Calculated properties

| formula | symmetry | method | compression modulus [GPa] |
|---|---|---|---|
| ordered Mg₀.₆Zn₀.₄ | P4₂/mnm, No. 136 | r2SCAN meta-GGA | 54 |
| HfZrSbP | P-6m2 | DFT (PBEsol) | 128 |
| half-Heusler BiNiY | F4̄3m, No. 216 | r²SCAN+rVV10 | 91 |
| CdZn₃RhSc | R3m, No. 160 | PET-OMAD-S (machine-learned potential) | 125 |